{"formula": "MgH4C4O6", "sg": "I222", "xc": "r²SCAN", "elastic constant C11 [GPa]": 56.7, "elastic constant C12 [GPa]": 33.0, "elastic constant C13 [GPa]": 28.7, "elastic constant C22 [GPa]": 115, "elastic constant C23 [GPa]": 34.3, "elastic constant C33 [GPa]": 103}
{"formula": "InMgRbO3", "sg": "Cmcm", "xc": "r²SCAN", "electron mass parallel to the a-axis [m_0]": 0.32, "electron effective mass along [010] [m_0]": 0.33, "m_e*[001] [m_0]": 0.33}
{"formula": "Sr2VH6", "sg": "Fm-3m", "xc": "r²SCAN", "n(V 3d) per atom summed over filled states": 4.0, "barycentre of the filled part of the V 3d band referenced to the valence band edge E_v [eV]": -0.81, "n(H 1s) per atom summed over filled states": 1.5, "barycentre of the filled part of the H 1s band referenced to the valence band edge E_v [eV]": -3.05}
{"formula": "PbMnO(BO3)", "sg": "Pnma", "case": "at 300 K", "xc": "r2SCAN+U", "a-axis phonon thermal conductivity κ_ph [W/m-K]": 1.8, "lattice contribution to the b-axis thermal conductivity [W/m-K]": 3.4, "κ_ph ∥ c [W/m-K]": 2.7}
{"formula": "ZrSiO4", "sg": "I41/amd", "case": "F on O's site next to N on O's site", "xc": "PBE0", "remark": "the host may rearrange around F_O–N_O(-2)", "(0/−2) defect level above the top of the valence band [eV]": 6.21}
{"formula": "GaPt2Sc", "sg": "Cmcm", "xc": "PBEsol", "Debye temperature from elastic constants [K]": 267.9}
{"formula": "NbTa2LiO8", "sg": "Cm", "xc": "r2SCAN+D3(BJ)-ATM", "remark": "doubtful: it includes the strain energy of another functional's geometry", "alloy formation enthalpy from the Cm parent compounds LiNb3O8 and LiTa3O8 [meV/atom]": 8.647}
{"formula": "ZnRhHf2", "sg": "P4/mmm", "xc": "HSE06", "theoretical bandgap energy [eV]": 0.00}